First-principles data

| Formula | Space group | System | Method | Remark | Result |
|---|---|---|---|---|---|
| CrNi5Rh6 | Cmmm | - | r²SCAN | - | shortest Ni–Rh bond length 2.58 Å; shortest Cr–Rh bond length 2.59 Å |
| Cs2PuI2Cl2 | I4/mmm | - | r2SCAN+rVV10 | - | magnetic moment 0.86 μB/atom |
| Hg2Cd2GeS6 | Cc | temperature: 300 | Boltzmann equation in r2SCAN+rVV10 | - | r2SCAN BTE lattice thermal conductivity at 300 K, averaged over x, y and z 0.61 W m⁻¹ K⁻¹; smallest eigenvalue of the κL tensor at 300 K (r2SCAN-BTE) 0.47 W m⁻¹ K⁻¹; highest-to-lowest directional ratio of lattice thermal conductivity κl at 300 K obtained by solving the BTE with r2SCAN force constants 1.49; mean phonon Γ/ω (r2SCAN+vdW, 300 K) 4.8 %; wave-like tunneling fraction of the lattice thermal conductivity at 300 K from r2SCAN with van der Waals corrections 26 % |
| MgZr2Rh | P4mm | at 4.5 GPa | r²SCAN | without LO-TO splitting | highest Γ-point phonon frequency 305 1/cm |
| Ca6FeN5 | Pnma | - | HSE06 | - | calculated minimum direct band gap 1.62 eV |
| LiBiS2 | C2/c | - | r²SCAN | - | electronic part of the relative permittivity at the r²SCAN level 10.28 |
| film of rhombohedral La4Ti3O12(10-14) on anosovite-type Ta3N5(110) | - | - | r2SCAN+rVV10 with HSE06 band edges | - | valence-band offset (film minus the substrate) -2.24 eV; conduction-band offset (film minus the substrate) 0.0244 eV |
| LiGeSbSe3 | P3m1 | - | r²SCAN | - | effective mass of holes in the a–b plane 0.58 m_e; hole effective mass along c 0.69 m_e |
| Mg3RhGa2 | Immm | - | r²SCAN | - | hyperbolic window width 0.00 eV; average interband contribution to Im(ε) in the 800–2500 nm range 30 |
| Ag2Cu7Al3 | Imm2 | (010) surface, 5.5 Å film | PET-MAD-S 1.6 (machine-learned potential) | - | surface energy σ 1.83 J/m² |
| SrAgBiS3 | P2_1/m | - | r2SCAN+rVV10 | - | elastic stiffness constant C11 64.4 GPa; elastic stiffness constant C12 36.0 GPa; elastic stiffness constant C13 36.9 GPa; elastic stiffness constant C22 109 GPa; elastic stiffness constant C23 34.4 GPa; elastic stiffness constant C33 99.9 GPa |
| Pr5As2O10Cl | C2/m | - | r²SCAN | - | As-site Vzz -25.6 ×10²¹ V/m²; electric field gradient asymmetry η at the arsenic nucleus 0.16; magnitude of CQ(As) 192 MHz; highest As NQR frequency 96.6 MHz; Cl-site Vzz 3.76 ×10²¹ V/m²; electric field gradient asymmetry η at the chlorine nucleus 0.93 |
| B2Al4N5As | P3m1 | - | PET-OMat-S (machine-learned potential) | - | C44 11.21 GPa; VRH Poisson's ratio 0.297 |
| Rb2SrThS4 | P2/m | - | r2SCAN+rVV10 | - | Sr-site Vzz 3.85 ×10²¹ V/m²; electric field gradient asymmetry η at the strontium nucleus 0.32; magnitude of CQ(Sr) 28.4 MHz; highest Sr NQR frequency 4.69 MHz; Th-site Vzz 21.7 ×10²¹ V/m²; electric field gradient asymmetry η at the thorium nucleus 0.72 |
| Sr3W2N6 | I4/mmm | - | r²SCAN | - | number of 5d electrons per tungsten atom in filled states 3.6; centre of gravity of the occupied W 5d states with respect to the Fermi energy -4.95 eV; number of 2p electrons per nitrogen atom in filled states 4.3; centre of gravity of the occupied N 2p states with respect to the Fermi energy -3.56 eV |
| C28H28Cl6Fe2N4O2S2 | P-1 | - | r2SCAN+rVV10 shifted to the HSE06 gap | - | refractive index at 589 nm at 31° to the c axis 1.79; index of refraction at 33° to the b-axis for a wavelength of 589 nm 1.80; index of refraction at 61° to the b-axis for a wavelength of 589 nm 1.89 |